Simulation summary

Compound & Symmetry & Functional & Remark & Result \\
\hline
rocksalt CrN & Fm-3m & DFT (PBE) & not the ground state; doubtful & unit-cell volume 71.19 Å³; number of formula units Z 4 \\
VO(BO3) & P3 & r2SCAN+U & - & unit-cell volume (6 atoms) 108.4 Å³; volume per atom 18.07 Å³ \\
Na3CuF5 & C2/c & r2SCAN meta-GGA & - & unit-cell volume (Z = 4) 454.3 Å³ \\
BaTa2O6 & P4/m & r2SCAN meta-GGA & - & unit-cell volume 626.9 Å³; number of atoms in the cell 45 \\
Rb2Zn2ThSeS4 & Cmcm & r2SCAN meta-GGA & - & unit-cell volume 1117 Å³; number of atoms in the cell 40 \\
Ca3Ag2AsP3 & Cm & r2SCAN meta-GGA & - & unit-cell volume 390.4 Å³; number of atoms in the cell 18 \\
CoAl6 & P-1 & DFT (PBEsol) & - & unit-cell volume 106.0 Å³; number of formula units Z 1 \\
NaLaNb2O7 & I-4m2 & r2SCAN meta-GGA & - & unit-cell volume (Z = 2) 322.7 Å³ \\
Ga4AsP2Bi & P-42m & DFT (PBEsol) & - & unit-cell volume 186.7 Å³; number of formula units Z 1 \\
Ta2Nb2CN3 & P4/mmm & PET-OMat-S (machine-learned potential) & - & unit-cell volume (Z = 1) 88.18 Å³; volume per atom 11.02 Å³ \\
Fe2RuCo5Ni2 & Cm & MACE-MPA-0 (machine-learned potential) & - & unit-cell volume 229.6 Å³; number of formula units Z 2 \\
TaNb2Mo3 & Amm2 & DFT (PBEsol) & - & unit-cell volume 195.8 Å³; number of atoms in the cell 12 \\